Simulation summary

Compound; Symmetry; Functional; Result
InNbS2; P-6m2; phonons alone in r2SCAN, at 300 K; mean free path of electrons at 300 K 5.4 nm
γ′-Ni3Ga; -; DFT (LDA); volume 10.6 Å³/atom